First-principles data

intermetallic MgMnCo$_2$ [P4/mmm] by HSE (remark: doubtful: it relaxed to a cell whose proportions differ from the given one's by over 8%) -> volume of the unit cell 61.56 Å³, number of formula units Z 1, volume per atom 15.39 Å³